DFT results

Formula  Symmetry  Method  Result
CuInSn  P4mm  optB88-vdW  unit-cell volume (6 atoms) 131.0 Å³
Hf$_{4}$In$_{2}$CN  P$\bar{3}$m1  PET-OMat-S (machine-learned potential)  unit cell volume (Z = 1) 139.0 Å³; volume per atom 17.37 Å³
GaInP2  P3m1  GFN1-xTB (tight binding)  volume of the unit cell 193.1 Å³; number of formula units Z 2
ScCuPb  F$\bar{4}$3m  LDA  volume of the conventional unit cell (12 atoms) 234.1 Å³; volume per atom 19.51 Å³
MoSi2-type Hf$_{2}$Cu  I4/mmm  r²SCAN  unit cell volume (6 atoms) 111.2 Å³
PbSi$_{4}$C$_{7}$  P$\bar{6}$  PET-OMat-S+D3(BJ) (machine-learned potential)  unit cell volume 156.0 Å³; number of formula units Z 1
BeCO$_{3}$  R$\bar{3}$c  r²SCAN  volume of the unit cell (hexagonal axes) 214.5 Å³; number of atoms in the cell 30
Co  Pm$\bar{3}$n  r²SCAN  unit cell volume (8 atoms) 87.38 Å³